1. La4ScTe7 (Cm): r²SCAN+rVV10 La 5d partial density of states at the Fermi level per eV per La atom 0.31, La 4f partial density of states at the Fermi level per eV per La atom 0.053, Sc 3d partial density of states at the Fermi level per eV per Sc atom 0.52, Te 5s partial density of states at the Fermi level per eV per Te atom 0.001, Te 5p partial density of states at the Fermi level per eV per Te atom 0.023
2. La7Pd5In6Ge3 (P-6): r2SCAN meta-GGA La 5d partial density of states at the Fermi level per eV per La atom 0.78, La 4f partial density of states at the Fermi level per eV per La atom 0.073, Pd 4d partial density of states at the Fermi level per eV per Pd atom 0.14, In 5s partial density of states at the Fermi level per eV per In atom 0.031, In 5p partial density of states at the Fermi level per eV per In atom 0.48, Ge 4s partial density of states at the Fermi level per eV per Ge atom 0.010